TiN(001) bonded to S-terminated Ti2SC(0001) by r²SCAN+rVV10 -> interfacial cleavage energy 1.73 J/m^2, W_ad (capped at 2γ_metal) 1.73 J/m^2, contact angle θ 92 deg, vertical distance across the interface 2.51 Å